Calculated properties

r²SCAN predicts that BaYAu (P4/nmm) has a stiffness matrix element C11 of 51.2 GPa, a stiffness matrix element C12 of 25.4 GPa, a stiffness matrix element C13 of 27.3 GPa, a stiffness matrix element C33 of 56.2 GPa, a stiffness matrix element C44 of 5.9 GPa and a stiffness matrix element C66 of 12.6 GPa.

r2SCAN+U predicts that B7 I1 Mn3 O13 (F4̄3c, No. 219) has a stiffness matrix element C11 of 314 GPa, a stiffness matrix element C12 of 81.9 GPa and a stiffness matrix element C44 of 75.1 GPa.